DFT results

Calculations on ReMo (Pm-3m) with DFT-r2SCAN yield a net magnetic moment μ of 0.00 μB per atom.